* tetragonal CuSrO2: r2SCAN elastic shear modulus 74 GPa, Young's modulus 185 GPa
* rhombohedral ordered Ge0.25Si0.75Te [No. 160]: r2SCAN+rVV10 elastic shear modulus 35 GPa, Young's modulus 82 GPa
* orthorhombic MgP8N14 [No. 63]: r2SCAN elastic shear modulus 93.2 GPa, Young's modulus 224 GPa, negative ratio of transverse to axial strain 0.20, mass density 3.16 g/cm^3, bulk modulus 124 GPa, universal elastic anisotropy index 0.57
* orthorhombic SnMgCuS4 [No. 74]: r2SCAN elastic shear modulus 26.9 GPa, Young's modulus 71.9 GPa, negative ratio of transverse to axial strain 0.34, mass density 4.00 g/cm^3, bulk modulus 73.2 GPa, universal elastic anisotropy index 0.15
* half-Heusler BiPdLa: r2SCAN elastic shear modulus 35 GPa, Young's modulus 90 GPa [experiment: Young's modulus = 83 GPa (half-Heusler, polycrystal, spark plasma sintered, PEM)]
* hexagonal ordered Sc1.5In0.5N [No. 194]: r2SCAN elastic shear modulus 92.8 GPa, Young's modulus 225 GPa, negative ratio of transverse to axial strain 0.21, mass density 5.08 g/cm^3, bulk modulus 130 GPa, universal elastic anisotropy index 0.07
* Sr2IrIn3 [P63/mmc]: r2SCAN elastic shear modulus 38.0 GPa, Young's modulus 94.6 GPa, negative ratio of transverse to axial strain 0.24, mass density 7.85 g/cm^3, bulk modulus 60.5 GPa, universal elastic anisotropy index 0.20
* hexagonal Sn2Zn3Rh2 [No. 194]: r2SCAN elastic shear modulus 41 GPa, Young's modulus 110 GPa
* hexagonal VBaO3 [No. 194]: PBEsol elastic shear modulus 72 GPa, Young's modulus 182 GPa
* Cs2IrF6 [P-3m1]: r2SCAN elastic shear modulus 11.5 GPa, Young's modulus 29.9 GPa, negative ratio of transverse to axial strain 0.30, mass density 5.65 g/cm^3, bulk modulus 24.7 GPa, universal elastic anisotropy index 0.28
* Ag3MnS4 [I-42m]: r2SCAN elastic shear modulus 8.9 GPa, Young's modulus 25.6 GPa, negative ratio of transverse to axial strain 0.43, mass density 4.86 g/cm^3, bulk modulus 60.8 GPa, universal elastic anisotropy index 0.54
* hexagonal Pt2MgB [No. 180]: r2SCAN elastic shear modulus 22.6 GPa, Young's modulus 64.9 GPa, negative ratio of transverse to axial strain 0.43, mass density 11.9 g/cm^3, bulk modulus 163 GPa, universal elastic anisotropy index 0.20
* Hf6ZnSn2 [P-62m]: r2SCAN elastic shear modulus 68.5 GPa, Young's modulus 173 GPa, negative ratio of transverse to axial strain 0.26, mass density 11.9 g/cm^3, bulk modulus 121 GPa, universal elastic anisotropy index 0.43
* PuIr2Si2 [P4/nmm]: r2SCAN elastic shear modulus 70.7 GPa, Young's modulus 188 GPa, negative ratio of transverse to axial strain 0.33, mass density 13.5 g/cm^3, bulk modulus 188 GPa, universal elastic anisotropy index 0.00
* triclinic Zr2ON2 [No. 1]: r2SCAN elastic shear modulus 99.1 GPa, Young's modulus 257 GPa, negative ratio of transverse to axial strain 0.30, mass density 5.76 g/cm^3, bulk modulus 212 GPa, universal elastic anisotropy index 0.03
* CuAs2 [P21/c]: r2SCAN elastic shear modulus 40.9 GPa, Young's modulus 104 GPa, negative ratio of transverse to axial strain 0.27, mass density 6.08 g/cm^3, bulk modulus 75.8 GPa, universal elastic anisotropy index 0.50 [experiment: density = 5.97 g/cm³ (paxite, calculated from X-ray cell)]
* monoclinic Ni5Fe2Zr2 [No. 12]: r2SCAN elastic shear modulus 67.5 GPa, Young's modulus 180 GPa, negative ratio of transverse to axial strain 0.33, mass density 8.28 g/cm^3, bulk modulus 176 GPa, universal elastic anisotropy index 2.2
* monoclinic CdAg2SiS4 [No. 7]: r2SCAN elastic shear modulus 16 GPa, Young's modulus 44 GPa
* CaCoN3 [C2/m]: r2SCAN elastic shear modulus 21.6 GPa, Young's modulus 57.9 GPa, negative ratio of transverse to axial strain 0.34, mass density 3.18 g/cm^3, bulk modulus 55.1 GPa, universal elastic anisotropy index 3.6
* tetragonal Be3CoO [No. 115]: PBEsol elastic shear modulus 126 GPa, Young's modulus 307 GPa
* cubic NiFe3N [No. 221]: r2SCAN elastic shear modulus 55.2 GPa, Young's modulus 152 GPa, negative ratio of transverse to axial strain 0.38, mass density 7.47 g/cm^3, bulk modulus 205 GPa, universal elastic anisotropy index 0.45
* tetragonal InMnNb2 [No. 123]: r2SCAN elastic shear modulus 60.7 GPa, Young's modulus 158 GPa, negative ratio of transverse to axial strain 0.31, mass density 8.19 g/cm^3, bulk modulus 135 GPa, universal elastic anisotropy index 3.2
* WC-type ZrTe: r2SCAN elastic shear modulus 58.8 GPa, Young's modulus 147 GPa
* tetragonal ZnPd2Nb [No. 123]: r2SCAN elastic shear modulus 74.3 GPa, Young's modulus 196 GPa, negative ratio of transverse to axial strain 0.32, mass density 10.3 g/cm^3, bulk modulus 183 GPa, universal elastic anisotropy index 0.92
* hexagonal RhFe2Ba3O9 [No. 186]: r2SCAN+U elastic shear modulus 64.1 GPa, Young's modulus 164 GPa, negative ratio of transverse to axial strain 0.28, mass density 6.36 g/cm^3, bulk modulus 124 GPa, universal elastic anisotropy index 0.23
* hexagonal Ni4TmB [No. 191]: r2SCAN elastic shear modulus 86.7 GPa, Young's modulus 224 GPa, negative ratio of transverse to axial strain 0.29, mass density 9.66 g/cm^3, bulk modulus 181 GPa, universal elastic anisotropy index 0.06
* Sc6CrO12 [R-3]: r2SCAN elastic shear modulus 49.7 GPa, Young's modulus 136 GPa, negative ratio of transverse to axial strain 0.37, mass density 4.10 g/cm^3, bulk modulus 179 GPa, universal elastic anisotropy index 6.1
* hexagonal Ti3C2Sb [No. 194]: r2SCAN elastic shear modulus 97.3 GPa, Young's modulus 245 GPa, negative ratio of transverse to axial strain 0.26, mass density 6.04 g/cm^3, bulk modulus 169 GPa, universal elastic anisotropy index 0.08
* monoclinic Zn3As2O8 [No. 15]: r2SCAN elastic shear modulus 17.3 GPa, Young's modulus 41.7 GPa, negative ratio of transverse to axial strain 0.21, mass density 4.52 g/cm^3, bulk modulus 10.2 GPa, universal elastic anisotropy index 8.8 [experiment: Zn3As2O8 (phase not stated): density = 4.913 g/cm³ (288 K)]
* orthorhombic CoAsTe [No. 31]: r2SCAN elastic shear modulus 83.0 GPa, Young's modulus 200 GPa, negative ratio of transverse to axial strain 0.21, mass density 7.85 g/cm^3, bulk modulus 114 GPa, universal elastic anisotropy index 0.42
* Pd6GaAs [P4/mmm]: r2SCAN elastic shear modulus 46.5 GPa, Young's modulus 128 GPa, negative ratio of transverse to axial strain 0.38, mass density 10.9 g/cm^3, bulk modulus 174 GPa, universal elastic anisotropy index 0.82
* tetragonal VZrSi [No. 139]: r2SCAN elastic shear modulus 78 GPa, Young's modulus 198 GPa